First-principles data

Formula; Symmetry; Functional; Result
orthorhombic BeSiN2(120) covered by orthorhombic GeSe(100); -; r²SCAN+rVV10; "ideal work of separation 1.15 J/m^2; shortest interatomic distance across the interface 2.00 Å; interface dipole Δ -0.116 eV"
MgCuAl; No. 74; r²SCAN; "magnitude of the Cu quadrupole coupling constant 14.3 MHz; highest pure quadrupole resonance frequency of copper 7.20 MHz; principal component of the electric field gradient at the aluminum site -1.29 ×10²¹ V/m²; Al quadrupolar asymmetry parameter ηQ 0.28; magnitude of the Al quadrupole coupling constant 4.56 MHz; highest pure quadrupole resonance frequency of aluminum 1.35 MHz"